Calculated properties

| formula | symmetry | system | functional | result |
|---|---|---|---|---|
| AgInAs2O7 | #15 | - | DFT-r2SCAN | V/N 13.6 Å³/atom |
| olivine-type Mg2SnS4 | - | lithium substituting for magnesium, Wyckoff position 4c at (0.23, 0.25, 0.5) | DFT-HSE06 | transition level (+1/-1) above Ev 0.87 eV; transition level (+1/-1) below Ec 2.37 eV |